monoclinic In<sub>3</sub>Ga<sub>3</sub>As<sub>2</sub>Sb<sub>4</sub> (Cm, monoclinic) / PBE+D3(BJ) / unit cell volume: 721.8 Å³ / number of atoms in the cell: 24
TaNb2B3O12 (I41/amd) / HSE06 hybrid DFT / cell volume V (72 atoms): 632.2 Å³
tetragonal TaNa<sub>2</sub>SBr<sub>5</sub> (I4mm, tetragonal) / DFT (PBEsol) / unit cell volume: 540.7 Å³ / number of atoms in the cell: 18
tetragonal ZnAl<sub>2</sub>Ba<sub>3</sub> (P4/mmm, tetragonal) / DFT (PBEsol) / volume of the conventional unit cell: 196.7 Å³ / number of formula units Z: 1 / volume per atom: 32.79 Å³
PuS (Pm-3m) / r2SCAN meta-GGA / unit cell volume: 41.38 Å³ / number of formula units Z: 1
monoclinic SiTeS (Cc, monoclinic) / r2SCAN+rVV10 / conventional cell volume: 334.3 Å³ / number of atoms in the cell: 12
Be3HgTe4 (P-43m) / HSE06 hybrid DFT / conventional cell volume: 202.5 Å³ / number of formula units Z: 1
NdZnGa (P63mc) / r2SCAN meta-GGA / unit cell volume: 130.6 Å³ / number of formula units Z: 2 / volume per atom: 21.76 Å³
tetragonal Lu<sub>5</sub>Se<sub>4</sub>S (I4/mmm, tetragonal) / r2SCAN meta-GGA / cell volume V (20 atoms): 432.3 Å³ / volume per atom: 21.62 Å³
trigonal Ti<sub>3</sub>Si<sub>5</sub>C<sub>8</sub> (P3m1, trigonal) / DFT (PBEsol) / cell volume V: 180.5 Å³ / number of formula units Z: 1
triclinic Zr<sub>3</sub>Lu<sub>2</sub>O<sub>9</sub> (P-1, triclinic) / r2SCAN meta-GGA / volume of the conventional unit cell (Z = 2): 344.1 Å³
C15 Laves phase Pd<sub>2</sub>Ba (Fd-3m, cubic) / PET-OMAD-S (machine-learned potential) / unit cell volume: 497.8 Å³ / number of atoms in the cell: 24 / volume per atom: 20.74 Å³
orthorhombic Cu<sub>3</sub>SbS<sub>3</sub> (P2<sub>1</sub>2<sub>1</sub>2<sub>1</sub>, orthorhombic) / r2SCAN+rVV10 / unit-cell volume (28 atoms): 521.6 Å³
triclinic Sn<sub>2</sub>Mn<sub>2</sub>Ni<sub>3</sub>Na<sub>2</sub>O<sub>10</sub> (P-1, triclinic) / PBE0 / volume of the unit cell: 211.7 Å³ / number of atoms in the cell: 19
tetragonal Ag<sub>2</sub>Pt<sub>7</sub>Ni<sub>5</sub>Ir<sub>2</sub> (I-42m, tetragonal) / DFT (PBEsol) / unit cell volume (32 atoms): 439.4 Å³
orthorhombic AuCuPt<sub>2</sub>Mn<sub>4</sub> (C222, orthorhombic) / r2SCAN meta-GGA / volume of the conventional unit cell (16 atoms): 234.1 Å³